DFT results

Within r2SCAN, Rh3PbB (Pm-3m, No. 221) is found to have a total spin moment of 0.00 μB per formula unit.